- RbAuPo (space group P6_3/mmc, No. 194), species: Po, start: crystal: r²SCAN releasable Po content by mass 42.5 %